orthorhombic Au4Mn (space group Immm) was studied in r²SCAN, where its bare Drude plasma energy equals 6.94 eV, its minimum unscreened plasma energy over polarizations equals 6.71 eV, its Q_LSP (−ε′/ε″) at 633 nm equals 0.27, its total solar absorptance of an opaque surface equals 33 %, its visible light transmittance of a 10 nm film equals 33 % and its spectral width of the indefinite-permittivity range equals 0.00 eV.
Sc2HfRh3Si3 (space group Amm2) was studied in r²SCAN, where its bare Drude plasma energy equals 3.93 eV, its minimum unscreened plasma energy over polarizations equals 1.78 eV, its energy of the lowest-lying plasmon equals 18.25 eV, its total solar absorptance of an opaque surface equals 46 %, its visible light transmittance of a 10 nm film equals 28 % and its spectral width of the indefinite-permittivity range equals 0.46 eV.
hexagonal Sb3Sc10Si3 (space group P-62m) was studied in r²SCAN, where its bare Drude plasma energy equals 2.29 eV, its minimum unscreened plasma energy over polarizations equals 2.19 eV, its energy of the lowest-lying plasmon equals 15.55 eV, its total solar absorptance of an opaque surface equals 52 %, its visible light transmittance of a 10 nm film equals 29 % and its spectral width of the indefinite-permittivity range equals 0.00 eV.
TaPt2Zn2 (space group Cmmm) was studied in r²SCAN, where its bare Drude plasma energy equals 5.60 eV, its minimum unscreened plasma energy over polarizations equals 3.13 eV, its energy of the lowest-lying plasmon equals 13.90 eV, its Q_LSP (−ε′/ε″) at 633 nm equals 0.01 and its total solar absorptance of an opaque surface equals 40 %.
Within r²SCAN, tetragonal Au5Ca2Ge2 (space group P4/mmm) is found to have a bare Drude plasma energy of 5.61 eV, a minimum unscreened plasma energy over polarizations of 5.48 eV, an energy of the lowest-lying plasmon of 11.99 eV, a Q_LSP (−ε′/ε″) at 633 nm of 0.44, a total solar absorptance of an opaque surface of 33 % and a visible light transmittance of a 10 nm film of 27 %.
Within r²SCAN, monoclinic Ba3Ge4Mg7 (space group C2/m) is found to have a bare Drude plasma energy of 1.94 eV, a minimum unscreened plasma energy over polarizations of 1.41 eV, an energy of the lowest-lying plasmon of 11.50 eV, a total solar absorptance of an opaque surface of 49 %, a visible light transmittance of a 10 nm film of 24 % and a spectral width of the indefinite-permittivity range of 0.00 eV.
Zr6CoRh2 (space group Amm2) was studied in r²SCAN, where its bare Drude plasma energy equals 2.60 eV, its minimum unscreened plasma energy over polarizations equals 1.75 eV, its energy of the lowest-lying plasmon equals 14.11 eV, its Q_LSP (−ε′/ε″) at 633 nm equals 0.12, its total solar absorptance of an opaque surface equals 38 % and its visible light transmittance of a 10 nm film equals 21 %.
orthorhombic Ac2PtZn3 (space group Pmm2) was studied in r²SCAN, where its bare Drude plasma energy equals 3.85 eV, its minimum unscreened plasma energy over polarizations equals 3.45 eV, its Q_LSP (−ε′/ε″) at 633 nm equals 1.1, its total solar absorptance of an opaque surface equals 31 %, its visible light transmittance of a 10 nm film equals 41 % and its mean imaginary part of the interband dielectric function from 800 to 2500 nm equals 56.
Within r²SCAN, orthorhombic GaHf2Pd (space group Amm2) is found to have a bare Drude plasma energy of 3.86 eV, a minimum unscreened plasma energy over polarizations of 2.92 eV, an energy of the lowest-lying plasmon of 14.67 eV, a total solar absorptance of an opaque surface of 44 %, a visible light transmittance of a 10 nm film of 29 % and a spectral width of the indefinite-permittivity range of 0.00 eV.
Within r²SCAN, monoclinic Ge2Ho2Rh (space group C2/m) is found to have a bare Drude plasma energy of 2.87 eV, a minimum unscreened plasma energy over polarizations of 2.28 eV, an energy of the lowest-lying plasmon of 15.88 eV, a total solar absorptance of an opaque surface of 51 %, a visible light transmittance of a 10 nm film of 32 % and a spectral width of the indefinite-permittivity range of 0.00 eV.
Within r²SCAN, orthorhombic Al2Cu5Si (space group Pbam) is found to have a bare Drude plasma energy of 6.18 eV, a minimum unscreened plasma energy over polarizations of 5.77 eV, an energy of the lowest-lying plasmon of 17.74 eV, a Q_LSP (−ε′/ε″) at 633 nm of 0.55, a total solar absorptance of an opaque surface of 29 % and a visible light transmittance of a 10 nm film of 19 %.
half-Heusler MgAuSn (space group F-43m) was studied in r²SCAN, where its bare Drude plasma energy equals 6.78 eV, its energy of the lowest-lying plasmon equals 2.13 eV, its width of the transparent region above the plasmon frequency equals 0.00 eV, its Q_LSP (−ε′/ε″) at 633 nm equals 1.3, its total solar absorptance of an opaque surface equals 34 % and its visible light transmittance of a 10 nm film equals 69 %.